DFT results

1. Ti2Ag intermetallic [I4/mmm, tetragonal]: optB86b-vdW unit cell volume 101.2 Å³, number of atoms in the cell 6
2. BiSb3 (bismuth antimonide) [P2/m, monoclinic]: r2SCAN meta-GGA unit cell volume (16 atoms) 530.2 Å³, volume per atom 33.14 Å³